First-principles data

As2 Co2 Sc1 (space group P4/nmm) was studied in r2SCAN, where its d_NN(Co–As) equals 2.25 Å and its d_NN(Sc–As) equals 3.02 Å.

KCu3O(SO4)2Cl (space group Pnma) was studied in r2SCAN, where its d_NN(S–O) equals 1.46 Å, its d_NN(Cu–O) equals 1.92 Å, its d_NN(Cu–Cl) equals 2.33 Å and its d_NN(K–O) equals 2.78 Å.

As1 Bi2 Zr6 (space group P-62m) was studied in r2SCAN, where its d_NN(Zr–As) equals 2.71 Å and its d_NN(Zr–Bi) equals 2.99 Å.

Within r2SCAN, CePuH4 (space group P4/mmm) is found to have a d_NN(Pu–H) of 2.33 Å and a d_NN(Ce–H) of 2.38 Å.

Within r2SCAN, B4 Ir1 Y1 (space group I4/mmm) is found to have a shortest B–B bond length of 1.70 Å, a d_NN(Ir–B) of 2.21 Å and a d_NN(Y–B) of 2.85 Å.

Within r2SCAN+rVV10, Ca2 La1 N2 (space group R-3m) is found to have a d_NN(Ca–N) of 2.45 Å and a d_NN(La–N) of 2.62 Å.

Within r2SCAN, Ge1 Na2 O1 Se2 (space group Cmc21) is found to have a d_NN(Ge–O) of 1.83 Å, a d_NN(Ge–Se) of 2.29 Å and a d_NN(Na–O) of 2.49 Å.

Within r2SCAN, Ca1 La2 N6 Ta2 (space group I4/mmm) is found to have a d_NN(Ta–N) of 1.92 Å, a d_NN(La–N) of 2.50 Å and a d_NN(Ca–N) of 2.62 Å.